Calculated properties

compound  symmetry  system  method  remark  electronic heat capacity coefficient γ [mJ/(mol K²)]
Sc$_{5}$Co$_{4}$Ga  No. 123  [100] axis strained uniaxially by +2.4%  PBEsol+DMFT  -  18.91
Ru$_{4}$FeGa$_{5}$  No. 123  -  PBEsol+DMFT  -  46.01
CaTiZnGa  No. 216  -  PBEsol+DMFT  -  19.660
Ta$_{2}$MoOs  No. 225  -  PBEsol+DMFT  -  3.024
RuGeO$_{4}$  No. 65  at the lattice parameters of RuWO$_{4}$  PBEsol+DMFT  -  67.44
SmNi2Sb2  P4/nmm  (100) surface, 4.4 Å film  PBEsol+DMFT  not the ground state  7.705
Al$_{4}$PtNi  No. 10  -  PBEsol+DMFT  -  5.556
HfNb$_{2}$VN$_{4}$  No. 156  (11$\bar{2}$0) surface plane, slab thickness = 4.4 Å  PBEsol+DMFT  -  17.136